Simulation summary

AlCuMn4Se8 (space group F-43m); r2SCAN meta-GGA; √⟨u²⟩ per Cartesian component for Cu at 0 K: 0.050 Å; √⟨u²⟩ per Cartesian component for Mn at 0 K: 0.047 Å; √⟨u²⟩ per Cartesian component for Al at 0 K: 0.053 Å; √⟨u²⟩ per Cartesian component for Se at 0 K: 0.044 Å
ordered PtSe0.5S1.5 (space group C2/m); r2SCAN+rVV10; √⟨u²⟩ per Cartesian component for Pt at 0 K: 0.028 Å; √⟨u²⟩ per Cartesian component for Se at 0 K: 0.038 Å; √⟨u²⟩ per Cartesian component for S at 0 K: 0.046 Å
Br5K2Pr (space group Pnma); r2SCAN+rVV10; √⟨u²⟩ per Cartesian component for K at 0 K: 0.068 Å; √⟨u²⟩ per Cartesian component for Pr at 0 K: 0.039 Å; √⟨u²⟩ per Cartesian component for Br at 0 K: 0.052 Å
GaPtTi (space group P6_3/mmc); r2SCAN meta-GGA; √⟨u²⟩ per Cartesian component for Ti at 0 K: 0.045 Å; √⟨u²⟩ per Cartesian component for Pt at 0 K: 0.031 Å; √⟨u²⟩ per Cartesian component for Ga at 0 K: 0.041 Å
dehydrated K-natrolite (Al2K2O10Si3); r2SCAN meta-GGA; √⟨u²⟩ per Cartesian component for K at 0 K: 0.076 Å; √⟨u²⟩ per Cartesian component for Al at 0 K: 0.047 Å; √⟨u²⟩ per Cartesian component for Si at 0 K: 0.044 Å; √⟨u²⟩ per Cartesian component for O at 0 K: 0.063 Å
SiO2 (silica) (space group I-42d); r2SCAN meta-GGA; √⟨u²⟩ per Cartesian component for Si at 0 K: 0.043 Å; √⟨u²⟩ per Cartesian component for O at 0 K: 0.061 Å
MgO4Sc2 (space group Fd-3m); r2SCAN meta-GGA; √⟨u²⟩ per Cartesian component for Mg at 0 K: 0.050 Å; √⟨u²⟩ per Cartesian component for Sc at 0 K: 0.040 Å; √⟨u²⟩ per Cartesian component for O at 0 K: 0.052 Å